DFT results

ordered GaSb0.75As0.25 (space group No. 121); r2SCAN+rVV10; vib. entropy (50 K): 10.2 J/(mol K); vib. entropy (100 K): 27.2 J/(mol K); vib. entropy (200 K): 54.6 J/(mol K); vib. entropy (298 K): 72.8 J/(mol K); vib. entropy (600 K): 106.6 J/(mol K); vib. entropy (1000 K): 132.0 J/(mol K)